Calculated properties

Compound; Space group; Case; Functional; Result
Ga2AlInPAs3; Pm; SL with (m, n) = (1, 1); DFT-HSE06; "theoretical density 4.748 g cm⁻³; average nearest-neighbor distance ⟨dNN⟩ 2.440 Å; lattice parameter a 5.739 Å; lattice parameter b 4.040 Å; c 8.100 Å; angle β between the conventional lattice vectors a and c 90.10 degrees"
LiScTe2; P-3m1; -; r²SCAN+rVV10; "modulus of rigidity 27 GPa; Young's modulus of elasticity 67 GPa"
perovskite YGaO3; -; point defect O_i; r²SCAN with HSE06 band edges; "0–0 transition energy for hole capture starting from charge state -2 3.28 eV; reorganisation energy λ for hole capture by a centre of charge -2 1.61 eV; luminescence band maximum for radiative capture of a hole by the defect with charge -2 1.66 eV; photoluminescence linewidth at room temperature for recombination of a valence-band hole with the defect in charge state -2 0.73 eV"
I-42d CdSnP2(100) on P-4m2 AlGaAs2(001) [zincblende (100)], fit 4; -; -; r²SCAN+rVV10; closest approach of atoms across the junction 2.31 Å